{"formula": "Sn2Sb2Te4S", "sg": "P-3m1", "case": "electrons", "xc": "HSE06 with spin–orbit coupling", "Seebeck coefficient at room temperature and a carrier concentration of 1e+18 cm⁻³ [μV K⁻¹]": -211, "Seebeck coefficient at room temperature and a carrier concentration of 1e+19 cm⁻³ [μV K⁻¹]": -104, "Seebeck coefficient at room temperature and a carrier concentration of 1e+20 cm⁻³ [μV K⁻¹]": -88}
{"formula": "BaHI", "sg": "P4/nmm", "xc": "r²SCAN+rVV10", "main component Vzz of the EFG tensor at Ba [×10²¹ V/m²]": 4.67, "asymmetry parameter of the electric field gradient at Ba": 0.00, "Ba NQCC (absolute value) [MHz]": 26.6, "highest nuclear quadrupole resonance frequency of barium [MHz]": 13.3, "main component Vzz of the EFG tensor at H [×10²¹ V/m²]": -0.056, "asymmetry parameter of the electric field gradient at H": 0.00}
{"formula": "MgPd2Al2", "sg": "P4/mbm, tetragonal", "xc": "r²SCAN", "electronic DOS at the Fermi energy [per eV per atom]": 0.23}
{"formula": "cubic GaAs(110) on orthorhombic perovskite NdScO3(100)", "xc": "r²SCAN+rVV10", "ideal work of separation [J m⁻²]": 1.35, "smallest cross-interface atomic separation [angstrom]": 1.94, "interface dipole (ID) [eV]": 1.10}
{"formula": "Ga2Ti2O7", "sg": "P21/c, monoclinic", "case": "electron transport", "xc": "r²SCAN with spin–orbit coupling", "maximum PF/τ at room temperature [×10¹⁰ W/(m K² s)]": 13, "maximum PF/τ at 600 K [×10¹⁰ W/(m K² s)]": 16, "maximum PF/τ at 900 K [×10¹⁰ W/(m K² s)]": 16}
{"formula": "BiTeS", "sg": "C2/m", "xc": "HSE06 with spin–orbit coupling", "undoped conductivity-to-relaxation-time ratio in the third most conductive principal direction at room temperature [×10¹⁸ per Ω m s]": 1.3, "undoped conductivity-to-relaxation-time ratio in the third most conductive principal direction at 600 K [×10¹⁸ per Ω m s]": 1.9, "undoped conductivity-to-relaxation-time ratio in the third most conductive principal direction at 900 K [×10¹⁸ per Ω m s]": 2.6}
{"formula": "Ba2SnOS3", "sg": "Immm, orthorhombic", "xc": "r²SCAN", "effective mass of electrons [m₀]": 0.34}
{"formula": "KTl3In2I6", "sg": "C2/m, monoclinic", "xc": "r²SCAN+rVV10 shifted to the HSE06 gap", "RI (long-wavelength limit)": 2.36, "optical dielectric constant": 5.58, "n(589 nm)": 2.60, "optical anisotropy Δn in the long-wavelength limit": 0.004, "optical anisotropy Δn (589 nm)": 0.011, "E_onset (direct absorption, α = 1/μm) [eV]": 2.53}
{"formula": "AlSiP", "sg": "P3m1, trigonal", "case": "S_P, site 1b at 1/3 2/3 0.09", "xc": "r²SCAN with HSE06 band edges", "trap level Et − Ev (+1/0) [eV]": 1.61, "trap depth Ec − Et (+1/0) [eV]": 0.04}
{"formula": "HfZrSe3Te", "sg": "P3m1", "case": "-2.25% uniaxial strain along [1-100], other dimensions held", "xc": "r²SCAN+D3(BJ)", "softest optical mode frequency at q = 0 (negative if unstable) [1/cm]": 22.48}
{"formula": "CsLiFeS2", "sg": "Cmme, orthorhombic", "xc": "r²SCAN shifted to the HSE06 gap", "RI (long-wavelength limit)": 2.19, "optical dielectric constant": 4.81, "n(589 nm)": 2.51, "optical anisotropy Δn in the long-wavelength limit": 0.385, "optical anisotropy Δn (589 nm)": 0.957, "E_onset (direct absorption, α = 1/μm) [eV]": 2.38}
{"formula": "HfTi5Mo2Ga4", "sg": "C2/m, monoclinic", "case": "+1.6% biaxial strain in the (001) plane", "xc": "PET-OMAD-S (machine-learned potential)", "softest optical mode frequency at q = 0 (negative if unstable) [1/cm]": 65.23}
{"formula": "RhPdZnAl", "sg": "P4mm, tetragonal", "case": "at 12 GPa", "xc": "PBEsol", "softest optical mode frequency at q = 0 (negative if unstable) [1/cm]": 143.2}
{"formula": "AuAlS2", "sg": "C2/c, monoclinic", "case": "-1.5% biaxial strain in the (001) plane", "xc": "PBEsol", "elastic strain energy [meV per atom]": 3.187, "mean in-plane stress σ∥ (positive = tensile) [GPa]": -1.794}
{"formula": "LaPdPtGa", "sg": "P-6m2", "xc": "r²SCAN", "electronic DOS at the Fermi energy [per eV per atom]": 0.45}
{"formula": "NaMn6(P3O10)(P2O7)2", "sg": "P21/m, monoclinic", "xc": "r²SCAN+U", "G [GPa]": 39.6, "elastic modulus [GPa]": 104, "Poisson's coefficient ν": 0.32, "D_calc [g/cm³]": 3.52, "bulk modulus B [GPa]": 91.8, "Ranganathan–Ostoja-Starzewski anisotropy index": 0.54}